Simulation summary

formula  space group  method  result
monoclinic HgV₂O₆ (mercury(II) metavanadate)  C2/m, #12  r2SCAN+rVV10  cell volume (18 atoms) 216.5 Å³
rhombohedral La₂Mn₆CrRh₇O₂₄  R-3, #148  HSE06  cell volume (hexagonal axes) 1253 Å³; number of atoms in the cell 120
monoclinic hafnium tantalum niobium carbide (Hf₂TaNbC₄)  P2/m, #10  r2SCAN+SOC  cell volume (8 atoms) 94.01 Å³
tetragonal SrScPt₂Cu intermetallic  I-4m2, #119  r2SCAN  cell volume 205.8 Å³; number of atoms in the cell 10
ZrGe  Cmcm  r2SCAN  cell volume 150.1 Å³; number of atoms in the cell 8
AlB2  Cmcm  r2SCAN  cell volume 114.2 Å³; number of atoms in the cell 12; volume per atom 9.520 Å³
monoclinic Sr₇NiGa₁₆Te₁₆Se₁₆  P2, #3  HSEsol  cell volume (Z = 1) 1617 Å³
monoclinic vanadium chromium boride (V₁₁CrB₈)  P2/m, #10  r2SCAN  cell volume (Z = 1) 193.6 Å³
D019 MoIr₃  -  LDA  cell volume (8 atoms) 112.0 Å³
BaFe4O5  Immm  r2SCAN+U  cell volume 244.4 Å³; number of formula units Z 2
hexagonal AlPO₄·6H₂O  P6₃mc, #186  r2SCAN+rVV10  cell volume (48 atoms) 448.3 Å³
rhombohedral Ti₂Ag₅ intermetallic  R-3m, #166  r2SCAN  cell volume (hexagonal axes) 363.8 Å³; number of formula units Z 3; volume per atom 17.32 Å³
Nb₂AlC MAX phase  P6₃/mmc, #194  PBEsol  cell volume 114.6 Å³; number of atoms in the cell 8; volume per atom 14.32 Å³
tetragonal ThCr₂Si₂C  P4/mmm, #123  r2SCAN  cell volume 87.24 Å³; number of formula units Z 1
orthorhombic Ca₂Pd₄Al₃ intermetallic  Cmce, #64  r2SCAN  cell volume (Z = 4) 648.4 Å³
La2ZnPtO6  R-3  MACE-MPA-0 (machine-learned potential)  cell volume (hexagonal axes, 30 atoms) 388.1 Å³
Na3H2At  I4/mmm  PBEsol  cell volume (Z = 2) 248.4 Å³
rhombohedral Fe₆Co intermetallic  R-3m, #166  PET-OMat-S (machine-learned potential)  cell volume (hexagonal axes, Z = 3) 241.3 Å³
rhombohedral WTiCSi  R3m, #160  r2SCAN  cell volume (hexagonal axes) 156.8 Å³; number of formula units Z 3
tetragonal GdIr₂Ga₂ intermetallic  I4/mmm, #139  MS-B86bl  cell volume 177.5 Å³; number of formula units Z 2
trigonal HgZn₃SeTe₃  P3m1, #156  B1WC  cell volume 223.0 Å³; number of formula units Z 1; volume per atom 27.88 Å³
hexagonal PtZn₂Ga intermetallic  P6₃/mmc, #194  HSE06  cell volume 126.9 Å³; number of atoms in the cell 8; volume per atom 15.86 Å³
Pd8Ga  I4/mmm  HSE12  cell volume (Z = 2) 265.5 Å³
monoclinic vanadium carbide (V₅C₂)  C2/c, #15  r2SCAN  cell volume 296.0 Å³; number of atoms in the cell 28